Computed values

r2SCAN with HSE06 band edges gives Zr incorporated on the Ho sublattice in orthorhombic CuHoS2 (Pnma, orthorhombic) (remark: further charges may be stable; 4f levels left out) a transition level above valence band (+1/0) of 1.79 eV and a transition level below conduction band (+1/0) of 0.84 eV.